Computed values

At the r2SCAN level, CaZnAgSi2 (space group #119) shows a ΔHf of -0.3 eV per atom.
According to MACE-MPA-0 (machine-learned potential), Hf2ZrNi4Si4 (space group #71) has a ΔHf of -0.9 eV per atom.
At the r2SCAN level, ZrTaPt4 (space group #12) shows a ΔHf of -1.0 eV per atom.
According to PBEsol, ScAlN2 (space group Pmn21) has a ΔHf of -1.5 eV per atom.
At the r2SCAN level, Na2In2S3 (space group #12) shows a ΔHf of -1.0 eV per atom.
According to PET-OMAD-S (machine-learned potential), Bi2In2Sb2S9 (space group C2/m) (remark: doubtful: it includes the strain energy of another functional's geometry) has a ΔHf of -0.4 eV per atom.
At the HSE06 level, Ag2Cu3O6 (space group #2) shows a ΔHf of -0.2 eV per atom.
At the r2SCAN+rVV10 level, Cs2LaCuBr6 (space group #164) shows a ΔHf of -1.8 eV per atom.